First-principles data

Fr4HgSb2 (R-3m) | r2SCAN+rVV10 | electron DOS effective mass: 0.23 m_0 | effective conduction band density of states (300 K): 2.8e+18 per cm³ | energy difference between the first and second conduction bands: 1.03 eV | hole effective mass mh*: 1.1 m_0 | valence-band density-of-states effective mass: 2.2 m_0 | effective density of states for holes at T = 300 K: 8.5e+19 per cm³
tetragonal CHN, at 1 gigapascals | HSE06+BSE | binding energy of the first direct exciton: 4.129 eV | lowest bright exciton energy: 5.318 eV | refractive index at 589 nm including excitonic effects: 1.660
NiTiWO6 (P-31c) | r2SCAN+U | average nickel spin moment with its induced spin polarisation included: 2 μ_B
RbTlSe2H2 (I4/m) | r2SCAN+rVV10 | ab-plane effective electron mass: 0.26 m_0 | electron mass parallel to the c-axis: 0.25 m_0
ZnTe (zinc telluride), nickel at the zinc position | r2SCAN+rVV10 with HSE06 band edges | FWHM at 300 K of the luminescence from electron capture by a centre of charge 0: 0.23 eV
FrBe2F5 (C2) | r2SCAN shifted to the HSE06 gap | n(0): 1.41 | optical permittivity ε_opt: 2.00 | index of refraction n for 589 nm light: 1.42 | Δn (long-wavelength limit): 0.001 | double refraction for 589 nm light: 0.001 | Abbe's number: 100
URb2I5Cl (I4mm) | r2SCAN+U | absolute local spin moment on U including SOC: 1.78 μ_B
Li2CrO2 (Immm) | r2SCAN | antiferromagnetic-to-paramagnetic transition temperature: 280 K | magnetic transition temperature (MFA): 622 K | Curie–Weiss temperature: -557 K | bandwidth of spin-wave excitations: 90 meV | spin-wave velocity along the fastest direction: 40 km s⁻¹
Pb(OH)Cl (Pnma) | r2SCAN | mh* along b: 1.1 m_0 | hole effective mass along the c axis: 2.0 m_0 | effective hole mass parallel to a: 2.5 m_0
CuYBaTe2S (Cmcm), hole carriers | HSE06+SOC | highest power factor normalised by the relaxation time at 300 K: 6.6 ×10¹⁰ W/(m K² s) | highest power factor normalised by the relaxation time at 600 K: 18 ×10¹⁰ W/(m K² s) | highest power factor normalised by the relaxation time at 900 K: 30 ×10¹⁰ W/(m K² s)
In3MgLa3 (C2/m) | r2SCAN | In 5p orbital occupancy per atom: 2.5 | band center ε_5p − EF of occupied In states: -1.32 eV
OsBr6F2 (P21/c) | r2SCAN+rVV10 | energy above the convex hull: 48 meV/atom | cohesive energy: 2.70 eV/atom | theoretical density: 4.91 g/cm³ | SOC-corrected formation energy: -0.554 eV/atom
Ag3Pd12Sb (P4/mmm) | r2SCAN | zz component of the Sb electric-field-gradient tensor in its principal axis system: -3.55 ×10²¹ V/m² | EFG asymmetry (Sb): 0.00 | absolute value of the nuclear quadrupole coupling constant of antimony: 46.6 MHz | Sb NQR frequency ν_NQR (highest line): 14.0 MHz
Ga2Sc2LaN5 (R-3m) | r2SCAN | formation energy: -1.08 eV/atom
NaLi2ICl6 (P1) | r2SCAN+rVV10 | electron DOS effective mass: 3.4 m_0 | effective conduction band density of states (300 K): 1.6e+20 per cm³ | energy difference between the first and second conduction bands: 0.11 eV | hole effective mass mh*: 3.7 m_0 | valence-band density-of-states effective mass: 4.8 m_0 | effective density of states for holes at T = 300 K: 2.6e+20 per cm³
Ga2Pt5Ni (Pbam) | r2SCAN | average QTAIM charge of Ni: 0.39 e | average QTAIM charge of Pt: -0.46 e | average QTAIM charge of Ga: 0.96 e
HfZr2CoCu2Al3 (Amm2) | r2SCAN | absolute value of the nuclear quadrupole coupling constant of zirconium: 21.2 MHz | Zr NQR frequency ν_NQR (highest line): 6.16 MHz | zz component of the Co electric-field-gradient tensor in its principal axis system: -2.55 ×10²¹ V/m² | EFG asymmetry (Co): 0.11 | absolute value of the nuclear quadrupole coupling constant of cobalt: 25.9 MHz | Co NQR frequency ν_NQR (highest line): 5.55 MHz
ordered Ga0.2Al0.8P (Imm2), carbon at the phosphorus position, Wyck. 4d, x/a = 0, y/b = 0.3, z/c = 0.75 | HSE06 | trap level Et − Ev (0/-): 0.07 eV | trap depth Ec − Et (0/-): 2.20 eV
YMnTe3 (P21/m) | r2SCAN+rVV10 | shear modulus G: 24.2 GPa | E-modulus: 62.8 GPa | Poisson's ratio (μ): 0.30 | theoretical density: 6.21 g/cm³ | inverse volume compressibility: 50.5 GPa | A^U: 0.21
BaGa2Si2O8 (C2/c) | r2SCAN+D4 | static εr: 7.9; vs lab value: BaGa2Si2O8 (phase not stated): static permittivity 7.6 (ceramic, at microwave frequency)
Ag2MgSiS4 (I-42m) | PBEsol | elastic modulus C33: 84.17 GPa | elastic modulus C44: 23.83 GPa | isotropic Poisson ratio (VRH): 0.378 | longitudinal sound speed in the polycrystalline material: 4.858 km s⁻¹ | transverse elastic wave velocity in the polycrystal: 2.151 km s⁻¹ | ΘD (elastic): 261.6 K
ZnNi4La2Sb3 (P-4m2) | r2SCAN | density of states at the Fermi level with spin-orbit coupling: 0.51 per eV per atom
Ru2Co3Ag3 (Pmm2) | HSE06 | calculated bandgap energy: 0.00 eV
Au2Nb (P6/mmm), at 12 gigapascals | optB86b-vdW | minimum optical phonon frequency ω_min at the Γ point (imaginary modes negative): 55.88 cm-1
C14H14N12O6Zn (P-1), S on O's site, site 2i at 0.06 0.77 0.06 | r2SCAN+rVV10 with HSE06 band edges | number of unpaired spins in charge state +1: 1 | number of unpaired spins in charge state 0: 0.00
LiGdO2 (R-3m) | HSE12s | average volume per atom: 15.6 Å³ per atom
ordered Sr0.25Ca0.75O (Pm-3m), lithium at the strontium position | DD-RSH-CAM (remark: further charges may be stable) | trap level Et − Ev (0/-): 1.87 eV | trap depth Ec − Et (0/-): 4.90 eV
Cu2TeCl6 (R-3) | r2SCAN+rVV10 | electron effective mass m*: 1.10 m_0
4H-carborundum (P63mc), silicon antisite on the carbon site adjacent to phosphorus at the carbon position | HSE06 | net spin moment at charge +2: 1 μ_B | net spin moment at charge +1: 0 μ_B
Ag2SO3 (silver(I) sulfite) (P21/c), chlorine at the oxygen position, reduced coordinates (0.31, 0.69, 0.47), position 4e | HSE06 (remark: further charges may be stable) | trap level Et − Ev (+/0): 1.56 eV | trap depth Ec − Et (+/0): 1.95 eV | trap level Et − Ev (0/-): 2.25 eV | trap depth Ec − Et (0/-): 1.26 eV
Pd3La3Ge (Imm2) | r2SCAN (remark: metallic, and in good metals electrons carry most of the heat) | Wiedemann–Franz estimate of κe at T = 300 K: 10 W/mK | K/G: 4.01 | longitudinal speed of sound: 3.53 km s⁻¹ | speed of sound (transverse waves): 1.53 km s⁻¹ | average speed of sound: 1.73 km s⁻¹ | Debye temperature: 176 K | glass limit of κ_lat: 0.43 W/mK
Sc4N2Se3(010) (C2/m), thickness t = 7.3 Å | HSEsol | surface electron affinity (EA): 2.98 eV